Compound  Symmetry  Theory  Result
lithium metahafnate (Li2HfO3)  Cmmm, #65  Boltzmann equation in the hybrid HSE06  proportion of lattice thermal conductivity due to interband phonon tunnelling at 300 K (Boltzmann transport, HSE06) 3.05 %; κL,max/κL,min at 300 K (HSE06, BTE) 3.33; min. principal κL (300 K, BTE, HSE06) 5.35 W m⁻¹ K⁻¹; average phonon broadening relative to mode frequency at 300 K from the BTE with the HSE06 hybrid functional 5.03 %; Tr(κph)/3 at 300 K at the HSE06 level 12.75 W m⁻¹ K⁻¹
Sc3CrO6  R-3  Boltzmann equation in the hybrid HSE06  proportion of lattice thermal conductivity due to interband phonon tunnelling at 300 K (Boltzmann transport, HSE06) 3.87 %; average phonon broadening relative to mode frequency at 300 K from the BTE with the HSE06 hybrid functional 0.97 %